Computed values

[DFT (r2SCAN)] Pt-Cu-In compound Pt6Cu5In (space group P2/m, monoclinic): plasma frequency = 6.06 eV, rms Fermi velocity = 6.96 ×10⁵ m/s, resistivity times mean free path = 9.80 ×10⁻¹⁶ Ω m², lowest plasma frequency = 5.85 eV, highest plasma frequency = 6.30 eV, resistivity times mean free path along best axis = 9.11 ×10⁻¹⁶ Ω m²
[DFT (r2SCAN)] W-Ru compound WRu3 (space group I4/mmm, tetragonal): plasma frequency = 6.85 eV, rms Fermi velocity = 5.57 ×10⁵ m/s, resistivity times mean free path = 6.34 ×10⁻¹⁶ Ω m², lowest plasma frequency = 6.74 eV, highest plasma frequency = 7.07 eV, resistivity times mean free path along best axis = 6.32 ×10⁻¹⁶ Ω m²
[DFT (r2SCAN)] Ti-Pt-Au-Al compound TiPtAuAl (space group F-43m, cubic): plasma frequency = 4.60 eV, rms Fermi velocity = 4.70 ×10⁵ m/s, resistivity times mean free path = 11.4 ×10⁻¹⁶ Ω m²
[DFT (r2SCAN)] Y-Cu-Zn compound Y2Cu3Zn (space group Cm, monoclinic): plasma frequency = 3.97 eV, rms Fermi velocity = 4.13 ×10⁵ m/s, resistivity times mean free path = 14.4 ×10⁻¹⁶ Ω m², lowest plasma frequency = 3.18 eV, highest plasma frequency = 4.82 eV, resistivity times mean free path along best axis = 11.5 ×10⁻¹⁶ Ω m²
[DFT (r2SCAN)] Sr-Pt-Ga compound Sr3PtGa2 (space group Pnma, orthorhombic): plasma frequency = 2.26 eV, rms Fermi velocity = 2.76 ×10⁵ m/s, resistivity times mean free path = 29.1 ×10⁻¹⁶ Ω m², lowest plasma frequency = 1.29 eV, highest plasma frequency = 3.41 eV, resistivity times mean free path along best axis = 13.8 ×10⁻¹⁶ Ω m²
[DFT (r2SCAN)] Co-Pt-Zn compound CoPt2Zn (space group Cmmm, orthorhombic): plasma frequency = 5.05 eV, rms Fermi velocity = 5.66 ×10⁵ m/s, resistivity times mean free path = 11.5 ×10⁻¹⁶ Ω m², lowest plasma frequency = 3.81 eV, highest plasma frequency = 6.15 eV, resistivity times mean free path along best axis = 7.22 ×10⁻¹⁶ Ω m²
[DFT (r2SCAN)] Mg-Ag-Zn compound MgAg2Zn2 (space group C2/m, monoclinic): plasma frequency = 7.60 eV, rms Fermi velocity = 12.2 ×10⁵ m/s, resistivity times mean free path = 10.9 ×10⁻¹⁶ Ω m², lowest plasma frequency = 6.86 eV, highest plasma frequency = 8.43 eV, resistivity times mean free path along best axis = 9.08 ×10⁻¹⁶ Ω m²
[DFT (r2SCAN)] WTcIr2 (space group Cmcm): plasma frequency = 5.21 eV, rms Fermi velocity = 5.51 ×10⁵ m/s, resistivity times mean free path = 10.8 ×10⁻¹⁶ Ω m², lowest plasma frequency = 4.49 eV, highest plasma frequency = 6.10 eV, resistivity times mean free path along best axis = 8.12 ×10⁻¹⁶ Ω m²
[DFT (r2SCAN)] Ca-In-Ga compound CaInGa3 (space group Pmn21, orthorhombic): plasma frequency = 3.73 eV, rms Fermi velocity = 8.01 ×10⁵ m/s, resistivity times mean free path = 29.8 ×10⁻¹⁶ Ω m², lowest plasma frequency = 3.27 eV, highest plasma frequency = 4.41 eV, resistivity times mean free path along best axis = 23.0 ×10⁻¹⁶ Ω m²
[r2SCAN+rVV10] Y3RuSe (space group P21/m): plasma frequency = 1.69 eV, rms Fermi velocity = 2.03 ×10⁵ m/s, resistivity times mean free path = 40.7 ×10⁻¹⁶ Ω m², lowest plasma frequency = 1.33 eV, highest plasma frequency = 1.94 eV, resistivity times mean free path along best axis = 33.0 ×10⁻¹⁶ Ω m²
[DFT (r2SCAN)] Mn-Ni-Zn compound Mn2Ni4Zn3 (space group P-3m1, trigonal): plasma frequency = 5.71 eV, rms Fermi velocity = 6.37 ×10⁵ m/s, resistivity times mean free path = 11.0 ×10⁻¹⁶ Ω m², lowest plasma frequency = 5.25 eV, highest plasma frequency = 5.93 eV, resistivity times mean free path along best axis = 10.5 ×10⁻¹⁶ Ω m²
[DFT (r2SCAN)] Ca-Ir-Zn-Al compound Ca2Ir2Zn3Al (space group Cm, monoclinic): plasma frequency = 3.75 eV, rms Fermi velocity = 4.89 ×10⁵ m/s, resistivity times mean free path = 19.5 ×10⁻¹⁶ Ω m², lowest plasma frequency = 2.48 eV, highest plasma frequency = 4.36 eV, resistivity times mean free path along best axis = 15.7 ×10⁻¹⁶ Ω m²
[DFT (r2SCAN)] S4 Sc6 Si1 (space group Cmcm, orthorhombic): plasma frequency = 2.22 eV, rms Fermi velocity = 2.64 ×10⁵ m/s, resistivity times mean free path = 29.2 ×10⁻¹⁶ Ω m², lowest plasma frequency = 1.92 eV, highest plasma frequency = 2.48 eV, resistivity times mean free path along best axis = 24.7 ×10⁻¹⁶ Ω m²
[DFT (r2SCAN)] U-Np-Ni-Os compound UNpNiOs (space group F-43m, cubic): plasma frequency = 1.50 eV, rms Fermi velocity = 1.46 ×10⁵ m/s, resistivity times mean free path = 33.8 ×10⁻¹⁶ Ω m²
[r2SCAN+rVV10] Bi3 Ge2 La6 Te1 (space group C2/m, monoclinic): plasma frequency = 2.36 eV, rms Fermi velocity = 3.82 ×10⁵ m/s, resistivity times mean free path = 36.2 ×10⁻¹⁶ Ω m², lowest plasma frequency = 1.91 eV, highest plasma frequency = 2.56 eV, resistivity times mean free path along best axis = 31.8 ×10⁻¹⁶ Ω m²
[DFT (r2SCAN)] Ta6Mo5Sn (space group Immm): plasma frequency = 3.62 eV, rms Fermi velocity = 3.84 ×10⁵ m/s, resistivity times mean free path = 15.5 ×10⁻¹⁶ Ω m², lowest plasma frequency = 3.48 eV, highest plasma frequency = 3.80 eV, resistivity times mean free path along best axis = 13.2 ×10⁻¹⁶ Ω m²
[DFT (r2SCAN)] La-Mg-Pd-Ga compound La2MgPd4Ga3 (space group P-4m2, tetragonal): plasma frequency = 4.39 eV, rms Fermi velocity = 4.87 ×10⁵ m/s, resistivity times mean free path = 13.1 ×10⁻¹⁶ Ω m², lowest plasma frequency = 3.56 eV, highest plasma frequency = 4.75 eV, resistivity times mean free path along best axis = 10.8 ×10⁻¹⁶ Ω m²
[DFT (r2SCAN)] La-Y-Rh compound LaY3Rh4 (space group R-3m, rhombohedral): plasma frequency = 3.86 eV, rms Fermi velocity = 4.43 ×10⁵ m/s, resistivity times mean free path = 16.3 ×10⁻¹⁶ Ω m², lowest plasma frequency = 3.78 eV, highest plasma frequency = 3.90 eV, resistivity times mean free path along best axis = 16.1 ×10⁻¹⁶ Ω m²
[DFT (r2SCAN)] zirconium platinum silicide (Zr6PtSi2) (space group P-62m, hexagonal): plasma frequency = 3.00 eV, rms Fermi velocity = 2.86 ×10⁵ m/s, resistivity times mean free path = 16.6 ×10⁻¹⁶ Ω m², lowest plasma frequency = 1.94 eV, highest plasma frequency = 4.42 eV, resistivity times mean free path along best axis = 8.00 ×10⁻¹⁶ Ω m²
[DFT (r2SCAN)] Cu-Rh-Sn compound Cu2RhSn (space group P4/mmm, tetragonal): plasma frequency = 6.01 eV, rms Fermi velocity = 5.76 ×10⁵ m/s, resistivity times mean free path = 9.74 ×10⁻¹⁶ Ω m², lowest plasma frequency = 4.49 eV, highest plasma frequency = 6.64 eV, resistivity times mean free path along best axis = 8.65 ×10⁻¹⁶ Ω m²
[DFT (r2SCAN)] calcium magnesium zinc nitride (Ca2MgZnN) (space group P4/mmm, tetragonal): plasma frequency = 3.21 eV, rms Fermi velocity = 4.53 ×10⁵ m/s, resistivity times mean free path = 23.6 ×10⁻¹⁶ Ω m², lowest plasma frequency = 2.77 eV, highest plasma frequency = 3.95 eV, resistivity times mean free path along best axis = 15.5 ×10⁻¹⁶ Ω m²
[DFT (r2SCAN)] W3Mo (space group Cmmm): plasma frequency = 7.38 eV, rms Fermi velocity = 8.93 ×10⁵ m/s, resistivity times mean free path = 8.56 ×10⁻¹⁶ Ω m², lowest plasma frequency = 7.11 eV, highest plasma frequency = 7.67 eV, resistivity times mean free path along best axis = 7.73 ×10⁻¹⁶ Ω m²
[DFT (r2SCAN)] Mg-Pd-Al compound Mg4Pd5Al (space group P4/mmm, tetragonal): plasma frequency = 6.26 eV, rms Fermi velocity = 8.65 ×10⁵ m/s, resistivity times mean free path = 12.0 ×10⁻¹⁶ Ω m², lowest plasma frequency = 6.05 eV, highest plasma frequency = 6.66 eV, resistivity times mean free path along best axis = 11.9 ×10⁻¹⁶ Ω m²
[r2SCAN+rVV10] Ba2BiSb2 (space group Immm): plasma frequency = 3.70 eV, rms Fermi velocity = 6.71 ×10⁵ m/s, resistivity times mean free path = 27.4 ×10⁻¹⁶ Ω m², lowest plasma frequency = 0.92 eV, highest plasma frequency = 5.66 eV, resistivity times mean free path along best axis = 12.8 ×10⁻¹⁶ Ω m²
[DFT (r2SCAN)] ruthenium gallium germanide (Ru6Ga5Ge) (space group Cmmm, orthorhombic): plasma frequency = 6.38 eV, rms Fermi velocity = 5.03 ×10⁵ m/s, resistivity times mean free path = 7.30 ×10⁻¹⁶ Ω m², lowest plasma frequency = 5.79 eV, highest plasma frequency = 6.76 eV, resistivity times mean free path along best axis = 6.66 ×10⁻¹⁶ Ω m²
[DFT (r2SCAN)] Ta-Nb-Tc compound Ta4Nb4Tc (space group I4/mmm, tetragonal): plasma frequency = 5.95 eV, rms Fermi velocity = 4.67 ×10⁵ m/s, resistivity times mean free path = 7.11 ×10⁻¹⁶ Ω m², lowest plasma frequency = 5.01 eV, highest plasma frequency = 7.48 eV, resistivity times mean free path along best axis = 4.43 ×10⁻¹⁶ Ω m²
[DFT (r2SCAN)] Sc-Ni-Al compound ScNi6Al6 (space group Immm, orthorhombic): plasma frequency = 3.49 eV, rms Fermi velocity = 3.35 ×10⁵ m/s, resistivity times mean free path = 15.7 ×10⁻¹⁶ Ω m², lowest plasma frequency = 2.50 eV, highest plasma frequency = 4.82 eV, resistivity times mean free path along best axis = 9.40 ×10⁻¹⁶ Ω m²
[r2SCAN+rVV10] Ge1 Sb3 Te6 (space group P21/m, monoclinic): plasma frequency = 1.61 eV, rms Fermi velocity = 3.08 ×10⁵ m/s, resistivity times mean free path = 63.9 ×10⁻¹⁶ Ω m², lowest plasma frequency = 1.00 eV, highest plasma frequency = 2.31 eV, resistivity times mean free path along best axis = 32.6 ×10⁻¹⁶ Ω m²
[DFT (r2SCAN)] La-Sc-Cu-Sn compound LaScCu2Sn2 (space group P-3m1, trigonal): plasma frequency = 2.68 eV, rms Fermi velocity = 4.10 ×10⁵ m/s, resistivity times mean free path = 31.2 ×10⁻¹⁶ Ω m², lowest plasma frequency = 1.79 eV, highest plasma frequency = 3.03 eV, resistivity times mean free path along best axis = 25.9 ×10⁻¹⁶ Ω m²
[DFT (r2SCAN)] vanadium cobalt germanide (V2CoGe) (space group P21/m, monoclinic): plasma frequency = 2.44 eV, rms Fermi velocity = 2.04 ×10⁵ m/s, resistivity times mean free path = 18.2 ×10⁻¹⁶ Ω m², lowest plasma frequency = 2.01 eV, highest plasma frequency = 2.77 eV, resistivity times mean free path along best axis = 14.3 ×10⁻¹⁶ Ω m²
[DFT (r2SCAN)] ScMgNi2 (space group P4/mmm): plasma frequency = 5.76 eV, rms Fermi velocity = 5.79 ×10⁵ m/s, resistivity times mean free path = 8.94 ×10⁻¹⁶ Ω m², lowest plasma frequency = 5.58 eV, highest plasma frequency = 6.09 eV, resistivity times mean free path along best axis = 7.47 ×10⁻¹⁶ Ω m²
[r2SCAN+rVV10] Sb1 Te3 Y4 (space group I4/mmm, tetragonal): plasma frequency = 4.72 eV, rms Fermi velocity = 7.17 ×10⁵ m/s, resistivity times mean free path = 16.7 ×10⁻¹⁶ Ω m², lowest plasma frequency = 3.73 eV, highest plasma frequency = 5.14 eV, resistivity times mean free path along best axis = 14.5 ×10⁻¹⁶ Ω m²